crystal; symmetry; method; result
Ba2Pd17; R-3m, rhombohedral; r2SCAN; cell volume V (hexagonal axes, Z = 3) 1006 Å³
CaCd2Sb2; P-3m1; PBEsol; unit cell volume (Z = 1) 139.3 Å³
SrCu2GeSb2; P-3m1; r2SCAN+SOC; "cell volume 136.1 Å³; number of formula units Z 1"
ordered Sn0.75Ge0.25O2; Cmmm, orthorhombic; r2SCAN; cell volume (24 atoms) 272.6 Å³
ScIn3AlN5; R3m, rhombohedral; SevenNet-l3i5 (machine-learned potential); "unit cell volume (hexagonal axes) 441.0 Å³; number of formula units Z 3"
SbTe2; C2/m, monoclinic; optB86b-vdW; cell volume V (Z = 8) 802.1 Å³
AlYO3; P21/m, monoclinic; PBEsol; "unit-cell volume 136.3 Å³; number of atoms in the cell 10"
Li3ScTi4Co2Ni3Ge5; C2, monoclinic; r2SCAN; "volume of the unit cell 480.6 Å³; number of formula units Z 2; volume per atom 13.35 Å³"
RuNi3; Pmmn, orthorhombic; PBEsol; "conventional cell volume 88.91 Å³; number of formula units Z 2"
SnCdS2; P3m1; r2SCAN; unit cell volume (4 atoms) 103.5 Å³
wurtzite CdS; P63mc; MACE-MPA-0 (machine-learned potential); conventional cell volume (Z = 2) 105.3 Å³
Na3MoO3F3; R3, rhombohedral; vdW-DF3-opt1; "unit-cell volume (hexagonal axes) 390.7 Å³; number of atoms in the cell 30; volume per atom 13.02 Å³"
Sc3FeCo2; P4/mmm, tetragonal; r2SCAN; unit cell volume (Z = 1) 96.78 Å³
(AsBr2Cl2)(BrCl2); P21212, orthorhombic; r2SCAN+D4; cell volume V (16 atoms) 544.3 Å³
Cu3Si2; C2/m, monoclinic; PBEsol; volume of the conventional unit cell (Z = 2) 123.1 Å³
La3Ir2Ga4; C2/m, monoclinic; r2SCAN; "conventional cell volume 403.9 Å³; number of atoms in the cell 18"
MgTiCuGa; Pmmm, orthorhombic; PBEsol; volume of the conventional unit cell (Z = 1) 61.04 Å³
AuBS2; P3m1, trigonal; SevenNet-0 (machine-learned potential); "cell volume V (4 atoms) 63.83 Å³; volume per atom 15.96 Å³"
Cd3TeO5; P21, monoclinic; r2SCAN+rVV10; unit cell volume (18 atoms) 247.5 Å³
SrBeGe; P63/mmc, hexagonal; r2SCAN; "unit cell volume 132.1 Å³; number of formula units Z 2"
BaPbBr; R-3m; PBEsol; "cell volume V (hexagonal axes) 657.7 Å³; number of atoms in the cell 18"
Cd6S2SeTe3; Cm; SevenNet-0 (machine-learned potential); "unit cell volume 758.7 Å³; number of atoms in the cell 24"
ordered Sr1.5Ca0.5NF; R-3m, rhombohedral; PBEsol; "unit-cell volume (hexagonal axes) 850.6 Å³; number of atoms in the cell 48"
SrCoSb2S5; P212121, orthorhombic; r2SCAN; "unit cell volume (Z = 4) 832.7 Å³; volume per atom 23.13 Å³"